DFT results

Task: estimate the rev-vdW-DF2 result for Ta10CoIr [C2/m] (remark: doubtful: it includes the strain energy of another functional's geometry).
Answer: energy of mixing from Ta5Ir and Ta5Co in the Cmmm structure 3.658 meV/atom